A15 Mo₃Al / SG4 / volume: 14.9 Å³ per atom